First-principles data

[r²SCAN] CaPd9In2 in P4/mmm, no. 123: ħω_p (intraband, unscreened) = 3.86 eV, minimum principal-axis bare plasma energy ħω_p,min = 3.51 eV, localized surface plasmon resonance quality factor −ε_1/ε_2 at 633 nm = 0.17, fraction of incident sunlight absorbed by an opaque specimen = 38 %, luminous transmittance T_lum for a 10 nm thin film = 22 %, spectral extent of optical hyperbolicity = 0.00 eV
[GGA-PBEsol] Ag4Cu3 in R3m, no. 160, neutral Cu vacancy (site 1 of 3), 28 atoms per supercell: average DOS within approximately ±0.4 eV of the Fermi level = 0.279 states/eV per atom
[r2SCAN with HSE06 band edges] BaLa2PdO5 in P4/mbm, no. 127, N atom occupying an O lattice site, 8k position, fractional coordinates 0.36, 0.86, 0.24: acceptor ionization energy (0/-) = 1.84 eV, E_CBM - E(0/-) = 2.43 eV
[r2SCAN+rVV10] RbRhNpSe3 in P21/m, no. 11: EFG tensor eigenvalue V_zz for Rb = -2.97 ×10²¹ V/m², Rb quadrupolar asymmetry parameter η_Q = 0.09, magnitude of the Rb quadrupole coupling constant = 9.58 MHz, highest NQR transition frequency for Rb = 4.80 MHz, EFG tensor eigenvalue V_zz for Rh = 6.11 ×10²¹ V/m², Rh quadrupolar asymmetry parameter η_Q = 0.95
[r2SCAN+rVV10] monoclinic TaTe2(20-1) on tetragonal TeO2(100): closest atomic contact across the interface = 3.43 angstrom, interface dipole = 0.00 eV
[r²SCAN] BiOF in Pnma: E_above_hull = 38 meV per atom, cohesive energy = 3.91 eV per atom, theoretical density = 9.03 g/cm3, ΔH_f (incl. SOC) = -1.748 eV per atom; vs expt.: BiOF (zavaritskite, P4/nmm): density = 9.21 g/cm³ (calculated from X-ray cell)
[r2SCAN+SOC] TaCrPt6 in P4/mmm: spin magnetization μ₀M = 0.35 T
[r²SCAN] FeB-type LaCu (remark: another defect is cheaper): formation energy of the most stable exchange antisite pair = 2.98 eV
[r²SCAN] Ac2BiH3 in C2/m, no. 12: electron DOS mass m_de = 0.78 m_0, electron effective density of states (Nc) at 300 K = 1.7e+19 cm⁻³, ΔE to next CB = 0.83 eV, hole effective mass m_p* = 0.75 m_0, hole DOS effective mass = 1.2 m_0, N_v at 300 K = 3.3e+19 cm⁻³
[MACE-MPA-0 (machine-learned potential)] Lu8AsPS4 in Amm2: formation energy = -1.44 eV per atom
[r²SCAN] Sr3Ni3Ga4 in R3m, no. 160: Re(ε) at 633 nm = -3.7, ε_2 at 633 nm = 15
[r2SCAN+rVV10] Pnma PdSi(111) on P-3m1 La2O3(0001) (remark: this method failed a lab check: work of separation): interface separation energy = 1.57 J/m²
[Boltzmann equation in r2SCAN, with O's mass set to 64] Hf6ON in R-3, temperature: 300, grain: 20, mass of: O, mass: 64.0: average phonon linewidth-to-frequency ratio at 300 K from the r2SCAN Boltzmann transport equation with the mass of one element modified = 0.41 %, wave-like tunneling fraction of the lattice thermal conductivity at 300 K from the Boltzmann transport equation in r2SCAN with the mass of one element altered = 0.54 %, four-phonon contribution to the total scattering rate of heat-carrying phonons at 300 K with one element's mass modified (BTE, r2SCAN) = 4.0 %, κ-weighted median phonon MFP at 300 K with mass substitution on one element (Boltzmann transport, r2SCAN meta-GGA) = 38.7 nm
[r²SCAN] BaNi5Ga3 in Cmcm, no. 63: EFG tensor eigenvalue V_zz for Ba = 9.86 ×10²¹ V/m², Ba quadrupolar asymmetry parameter η_Q = 0.18, magnitude of the Ba quadrupole coupling constant = 56.3 MHz, highest NQR transition frequency for Ba = 28.3 MHz
[r²SCAN] La2NCl3 in Ibam, no. 72, (010) surface plane, terminated by Cl over La, from the bulk band edges: E_vac − E_VBM = 6.44 eV
[DD-RSH-CAM] C3H6NSb in C2/c: calculated minimum direct energy gap = 5.841 eV